| Formula | Symmetry | experiment | Method | ΔEf [eV per atom] |
|---|---|---|---|---|
| C26H26O2N10S14 | P-1, no. 2 | - | HSE06+D3 | 0.03 |
| SrPtBr4 | I-4m2 | - | r2SCAN+rVV10 | -1.27 |
| calcium tetraborate | Pmn21, no. 31 | CaB4O7 (P21/c): formation enthalpy = -798.8 kcal/mol (single crystal, 298 K) | DFT (r2SCAN) | -2.80 |
| sodium dipotassium citrate | P-1, no. 2 | - | r2SCAN+rVV10 | -1.12 |
| Ir4Ga5Al6 | R3, no. 146 | - | DFT (r2SCAN) | -0.63 |
| Ti2CoAl4 | Cm, no. 8 | - | DFT-PBEsol | -0.31 |
| HgAs2O6 | P-31m, no. 162 | - | DFT (r2SCAN) | -1.14 |
| AuCuS | Cmcm | - | hybrid DFT (HSE06) | -0.19 |